First-principles data

1. WZr₂S₂Se₄ (space group P3m1): r2SCAN+D3(BJ) cell volume (Z = 1) 209.4 Å³
2. IrSb₃S₆ (space group P2₁/m): r2SCAN+rVV10 cell volume (Z = 2) 452.0 Å³
3. Pt-In-Pb compound Pt₉In₂Pb (space group P4/mmm): r²SCAN cell volume (Z = 1) 198.1 Å³
4. TlLu(SeO₃)₂ (space group P3̄m1): r²SCAN cell volume (10 atoms) 210.5 Å³, volume per atom 21.05 Å³
5. NiAs-type nickel(II) telluride (space group P6₃/mmc): MACE-MPA-0 (machine-learned potential) cell volume (Z = 2) 74.95 Å³
6. Mg₄SnSiGe₂O₁₂ (space group P1): rigid-ion Morse (force field) cell volume 224.5 Å³, number of formula units Z 1, volume per atom 11.22 Å³
7. magnesium mercury zinc sulfide Mg₂Hg₂ZnS₅ (space group R3m): r²SCAN cell volume (hexagonal axes) 700.2 Å³, number of formula units Z 3, volume per atom 23.34 Å³
8. Y-Rh-Au compound Y₅RhAu₂ (space group Pbam): r²SCAN cell volume (16 atoms) 403.8 Å³